Computed values

compound & symmetry & theory & result \\
\hline
trigonal C$_{6}$H$_{18}$Cl$_{2}$N$_{18}$O$_{4}$Zn & P3, no. 143 & r2SCAN+rVV10 & hole mass (along c) 2.9 m_e \\
monoclinic Re$_{2}$ThRb$_{2}$N$_{6}$ & C2/m, no. 12 & DFT-r2SCAN & hole mass (along b) 0.99 m_e; hole mass (at 2° from a) 1.1 m_e; hole mass (at 2° from the normal to the ab plane) 13 m_e \\
monoclinic Mg$_{4}$GeS$_{6}$ & Cc, no. 9 & DFT-r2SCAN & hole mass (at 5° from a) 0.59 m_e; hole mass (along b) 1.6 m_e; hole mass (at 5° from the normal to the ab plane) 5.0 m_e \\
orthorhombic BeCs$_{2}$Br$_{4}$ & Pnma, no. 62 & r2SCAN+rVV10 & hole mass (along b) 2.9 m_e; hole mass (along c) 3.5 m_e; hole mass (along a) 6.5 m_e \\
orthorhombic CrBa$_{2}$S$_{4}$ & Pnma, no. 62 & r2SCAN+rVV10 & hole mass (along b) 0.94 m_e; hole mass (along c) 1.4 m_e; hole mass (along a) 2.4 m_e \\
monoclinic ThPb$_{3}$Na$_{2}$Se$_{6}$ & C2/m, no. 12 & r2SCAN+rVV10 & hole mass (at 14° from [101]) 0.32 m_e; hole mass (at 15° from [10−1]) 0.59 m_e; hole mass (along b) 0.79 m_e \\
orthorhombic SnSeS & Pmn2$_{1}$, no. 31 & r2SCAN+rVV10 & hole mass (along a) 0.33 m_e; hole mass (along c) 3.0 m_e; hole mass (along b) 4.5 m_e \\
rhombohedral InAcTe$_{2}$ & R$\bar{3}$m, no. 166 & r2SCAN+rVV10 & hole mass (in the ab plane) 0.24 m_e; hole mass (along c) 0.21 m_e \\
monoclinic ReNa$_{2}$K$_{3}$O$_{6}$ & C2/m, no. 12 & DFT-r2SCAN & hole mass (along [101]) 3.8 m_e; hole mass (along b) 12 m_e; hole mass (at 2° from [10−1]) 15 m_e \\
monoclinic BiRbO$_{2}$ & C2/c, no. 15 & DFT-r2SCAN & hole mass (at 19° from c) 0.90 m_e; hole mass (along b) 3.1 m_e; hole mass (at 19° from the normal to the bc plane) 6.8 m_e \\
monoclinic Bi$_{4}$PbS$_{7}$ & Cm, no. 8 & r2SCAN+rVV10 & hole mass (along b) 0.81 m_e; hole mass (along c) 0.94 m_e; hole mass (normal to the bc plane) 0.97 m_e \\
Cd5SeS4 & R3m & r2SCAN+rVV10 & hole mass (in the ab plane) 0.70 m_e \\
monoclinic RhCd$_{2}$KF$_{8}$ & P2/m, no. 10 & DFT-r2SCAN & hole mass (along c) 7.8 m_e; hole mass (along b) 40 m_e \\
orthorhombic BiAu$_{2}$Rb$_{4}$P & Amm2, no. 38 & r2SCAN+rVV10 & hole mass (along c) 1.5 m_e; hole mass (along b) 1.6 m_e; hole mass (along a) 2.8 m_e \\
tetragonal HfIn$_{2}$Br$_{5}$Cl & I4mm, no. 107 & r2SCAN+rVV10 & hole mass (in the ab plane) 1.4 m_e; hole mass (along c) 0.53 m_e \\
trigonal DyLiTe$_{2}$ & P$\bar{3}$m1, no. 164 & r2SCAN+rVV10 & hole mass (in the ab plane) 0.30 m_e; hole mass (along c) 2.1 m_e \\
C16H11N3O2 & P-1 & r2SCAN+rVV10 & hole mass (at 6° from b) 7.0 m_e; hole mass (at 5° from a) 15 m_e \\
monoclinic CaSbO$_{2}$I & P2$_{1}$/m, no. 11 & DFT-r2SCAN & hole mass (along [10−1]) 0.63 m_e; hole mass (along b) 0.99 m_e; hole mass (along [101]) 2.0 m_e \\
monoclinic Rh$_{2}$ZnNa$_{2}$O$_{6}$ & C2/m, no. 12 & DFT-r2SCAN & hole mass (at 16° from a) 0.91 m_e; hole mass (along b) 3.4 m_e; hole mass (at 16° from the normal to the ab plane) 6.9 m_e \\
monoclinic Cs$_{2}$SiSe$_{2}$S & C2/m, no. 12 & r2SCAN+rVV10 & hole mass (along b) 2.3 m_e; hole mass (at 13° from c) 4.5 m_e; hole mass (at 13° from the normal to the bc plane) 4.8 m_e \\
YCuS2 & P-421m & DFT-r2SCAN & hole mass (in the ab plane) 1.7 m_e; hole mass (along c) 0.92 m_e \\